## Zr6Zn6N (space group Fd-3m)
r²SCAN results
volume: 17 Å3/atom

## GaHfSe (space group P4/nmm)
r²SCAN results
volume: 19 Å3/atom

## GaBN2 (space group R3m)
SCAN results
volume: 9 Å3/atom

## RuCoNi2Si8 (space group R-3m), -2% uniaxial deformation along [1-100]
PBEsol results
volume: 13 Å3/atom